Simulation summary

Within r²SCAN with HSE06 band edges, a H interstitial in Mg<sub>2</sub>GeSe<sub>4</sub> (Pnma) is found to have a (+/-) defect level above the top of the valence band of 1.73 eV and a (+/-) defect level below the bottom of the conduction band of 0.70 eV.